formula  symmetry  method  result
tetragonal Nb1 Pt1 Zr2  P4/mmm  DFT-r2SCAN  cell volume per atom 19.2 Å³/atom
rhombohedral Cu6 Se6 Te1  R-3m  SevenNet-l3i5 (machine-learned potential)  enthalpy of formation 0.01 eV/atom
triclinic Cl8 H5 N6 O2 P5  P-1  r2SCAN+rVV10  mean P Bader volume 4.3 Å^3; mean O Bader volume 18.3 Å^3; mean N Bader volume 18.5 Å^3; mean H Bader volume 2.7 Å^3; mean Cl Bader volume 31.5 Å^3
orthorhombic Ag1 Se2 Tm1  P2_12_12_1  DFT-r2SCAN  electron effective mass m* 0.87 m0